First-principles data

At the r²SCAN level, EuZnSbH [P4/nmm] shows a cell volume per atom of 20 Å³/atom.